At the HSE06+SOC level, holes in Sr2CaP4 (Fdd2, No. 43) shows a thermoelectric power (TEP) at 900 K with doping of 1e+18 per cubic centimetre of 756 μV K⁻¹, a thermoelectric power (TEP) at 900 K with doping of 1e+19 per cubic centimetre of 562 μV K⁻¹, a thermoelectric power (TEP) at 900 K with doping of 1e+20 per cubic centimetre of 364 μV K⁻¹ and a thermoelectric power (TEP) at 900 K with doping of 1e+21 per cubic centimetre of 166 μV K⁻¹.

According to r2SCAN+SOC, holes in Li4NCl (R-3m, No. 166) has a thermoelectric power (TEP) at 900 K with doping of 1e+18 per cubic centimetre of 762 μV K⁻¹, a thermoelectric power (TEP) at 900 K with doping of 1e+19 per cubic centimetre of 564 μV K⁻¹, a thermoelectric power (TEP) at 900 K with doping of 1e+20 per cubic centimetre of 366 μV K⁻¹ and a thermoelectric power (TEP) at 900 K with doping of 1e+21 per cubic centimetre of 169 μV K⁻¹.

According to HSE06+SOC, holes in Ge2SiS6 (Ibam) has a thermoelectric power (TEP) at 900 K with doping of 1e+18 per cubic centimetre of 715 μV K⁻¹, a thermoelectric power (TEP) at 900 K with doping of 1e+19 per cubic centimetre of 516 μV K⁻¹, a thermoelectric power (TEP) at 900 K with doping of 1e+20 per cubic centimetre of 320 μV K⁻¹ and a thermoelectric power (TEP) at 900 K with doping of 1e+21 per cubic centimetre of 133 μV K⁻¹.

According to HSE06+SOC, holes in 2H-indium(III) arsenide has a thermoelectric power (TEP) at 900 K with doping of 1e+18 per cubic centimetre of -110 μV K⁻¹, a thermoelectric power (TEP) at 900 K with doping of 1e+19 per cubic centimetre of 342 μV K⁻¹, a thermoelectric power (TEP) at 900 K with doping of 1e+20 per cubic centimetre of 219 μV K⁻¹ and a thermoelectric power (TEP) at 900 K with doping of 1e+21 per cubic centimetre of 97 μV K⁻¹.